First-principles data

r²SCAN run on In8 Pd3 Sr3 (space group Immm) finished: permittivity at 633 nm (ε1) = -4.2, permittivity at 633 nm (ε2) = 23
HSE06 run on MgCd3S4 (space group P-43m), (110) surface, ending in MgCdS2 over Cd2S2, from the bulk band edges finished: surface ionization energy = 6.78 eV
r²SCAN run on Li4 Pa1 Se4 (space group C2/m) finished: volume = 25.8 Å³/atom
r²SCAN run on Br4 Co1 Cu1 (space group P2/m) finished: volume = 25.7 Å³/atom
r²SCAN run on As1 P1 Si1 Zn1 (space group Cc) finished: electron mass (at 2° from a) = 0.28 m_e, electron mass (along b) = 0.29 m_e, electron mass (at 2° from the normal to the ab plane) = 0.91 m_e
r²SCAN run on Ga2 La1 Mg2 Zn2 (space group R-3m) finished: bulk modulus = 62 GPa
r2SCAN+U+rVV10 run on At1 Br3 Mn2 (space group P-3m1) finished: magnetic moment = 0.00 μB/atom
r²SCAN run on Al3 Nd1 Ni2 (space group P6/mmm) (remark: without LO-TO splitting) finished: highest zone-center phonon = 453 cm-1
r2SCAN with HSE06 band edges run on 27R-SiC (space group R3m), P(Si) center, Wyckoff position 3a (0, 0, 0.3) finished: transition level above valence band (+1/0) = 2.86 eV, transition level below conduction band (+1/0) = 0.06 eV [expt.: SiC (4H, P63mc): defect level below the conduction band = 53 meV, or 0.053 eV (for P, donor, dopant activation energy, ion-implanted); SiC (6H, P63mc): defect level below the conduction band = 0.0818 eV (for P, donor, one of three levels)]
r2SCAN with HSE06 band edges run on Gd on Si(110) (remark: 4f levels left out) finished: electron barrier = 0.40 eV, hole barrier = 0.72 eV [expt.: Gd on Si: Schottky barrier for electrons = 0.37 eV (n-type; contact is a silicide of the listed metal)]
r²SCAN run on Ga1 Nb2 Pt1 (space group Pmmm) finished: mean interband ε2 from 800 to 2500 nm = 34
r2SCAN with HSE06 band edges run on okayamalite (Ca2SiB2O7), V(O) center, on the 8f position with (x, y, z) = (0.08, 0.18, 0.81) (remark: further charges may be stable) finished: transition level above valence band (+2/0) = 3.58 eV, transition level below conduction band (+2/0) = 4.15 eV, transition level above valence band (0/-1) = 6.18 eV, transition level below conduction band (0/-1) = 1.54 eV, transition level above valence band (-1/-2) = 6.52 eV, transition level below conduction band (-1/-2) = 1.20 eV